First-principles data

[r²SCAN] La3MgRh (space group C2/m): states at the Fermi level per eV per atom of its element (La 5d) = 1.01, states at the Fermi level per eV per atom of its element (La 4f) = 0.10, states at the Fermi level per eV per atom of its element (Rh 4d) = 0.25